Substitutional gallium on the tin site (Ga_Sn) in SnZrHf (space group P4/nmm) (1 of 8 replaced) was studied in r2SCAN meta-GGA, where its a-axis length equals 4.135 angstrom, its c-axis lattice parameter equals 7.869 angstrom, its ⟨d⟩ from the doped site to its 9 NNs equals 2.907 angstrom and its atomic volume change ΔΩ/Ω_0 equals -1.145 %.

HgAl2Te3Se (space group P1) was studied in HSE06 hybrid DFT, where its theoretical minimum direct energy gap equals 2.00 eV, its theoretical band gap with SOC equals 1.73 eV and its theoretical smallest same-k valence-to-conduction gap with SOC equals 1.76 eV.

Within r²SCAN+rVV10, In2GaAlS4 (space group I-4) is found to have a NN Al–S separation of 2.26 angstrom, a NN Ga–S separation of 2.28 angstrom and a NN In–S separation of 3.10 angstrom.

Within r2SCAN meta-GGA, ZnMgCa (space group Pbcm) is found to have a Mg quadrupolar coupling constant C_Q (absolute value) of 4.52 MHz, a maximum magnesium nuclear quadrupole resonance (NQR) frequency of 1.30 MHz, an EFG tensor eigenvalue V_zz for Zn of -2.83 ×10²¹ V/m², a zinc electric field gradient (EFG) asymmetry parameter of 0.05, a Zn quadrupolar coupling constant C_Q (absolute value) of 8.35 MHz and a maximum zinc nuclear quadrupole resonance (NQR) frequency of 2.50 MHz.

Au2InAl2 (space group P63/mmc) was studied in r2SCAN meta-GGA (remark: metallic, and in good metals electrons carry most of the heat), where its K/G equals 3.65, its P-wave velocity V_P equals 3.84 km s⁻¹, its transverse sound velocity equals 1.72 km s⁻¹, its Debye-averaged speed of sound equals 1.94 km s⁻¹, its θ_Debye equals 214 K and its minimum lattice thermal conductivity equals 0.55 W/m·K.

Within r2SCAN meta-GGA, MgYb2Si2 (space group P4/mbm) is found to have a position of the reflectivity dip of 600 nm and a reflectance at the dip of 39 %.

Rh on C's site in 4H-SiC (space group P63mc) (site 2a at 0 0 0.19) was studied in r²SCAN with HSE06 band edges, where its ZPL (h⁺ capture at q = 0) equals 2.53 eV, its relaxation energy for hole capture in charge state 0 equals 0.97 eV, its average phonon energy ⟨ħω⟩ for hole trapping at a defect of charge 0 equals 49 meV, its classical hole capture barrier from the configuration coordinate diagram (initial charge 0) equals 0.62 eV, its peak emission energy E_em for hole capture at charge 0 (if radiative) equals 1.56 eV and its photoluminescence linewidth at 300 K for recombination of a valence-band hole with the defect in charge state 0 equals 0.60 eV.

Within HSE06 hybrid DFT, the XPS Sr 3d5/2 signal of Nb2Sr2O7 (space group Cmcm) is found to have an E_B referred to the valence-band maximum (VBM) of 129.63 eV.